{"compound": "B4 V1 W2", "space_group": "Immm", "method": "r2SCAN", "shear modulus [GPa]": 220, "Young's modulus of elasticity [GPa]": 538, "Poisson's ratio ν": 0.23, "calculated density [g/cm³]": 11.8, "bulk modulus of elasticity [GPa]": 325, "universal elastic anisotropy (AU)": 0.18}
{"compound": "Hf2FeCu3Al2", "space_group": "P3m1", "method": "r2SCAN", "shear modulus [GPa]": 76.9, "Young's modulus of elasticity [GPa]": 195, "Poisson's ratio ν": 0.27, "calculated density [g/cm³]": 9.10, "bulk modulus of elasticity [GPa]": 141, "universal elastic anisotropy (AU)": 0.01}
{"compound": "zinc hexafluorostannate", "space_group": "P-31c", "method": "r2SCAN", "shear modulus [GPa]": 29.3, "Young's modulus of elasticity [GPa]": 70.2, "Poisson's ratio ν": 0.20, "calculated density [g/cm³]": 4.79, "bulk modulus of elasticity [GPa]": 36.2, "universal elastic anisotropy (AU)": 0.81}
{"compound": "Pd4 Pt2 Sr1", "space_group": "I4/mmm", "method": "r2SCAN", "shear modulus [GPa]": 47.8, "Young's modulus of elasticity [GPa]": 130, "Poisson's ratio ν": 0.36, "calculated density [g/cm³]": 12.3, "bulk modulus of elasticity [GPa]": 151, "universal elastic anisotropy (AU)": 0.89}